{"compound": "Sr2RuGa2", "space_group": "No. 12", "method": "DFT-r2SCAN", "bulk modulus [GPa]": 39}
{"compound": "Ga3SeS2", "space_group": "No. 63", "method": "DFT-HSE06", "net magnetic moment [μB/atom]": 0.00}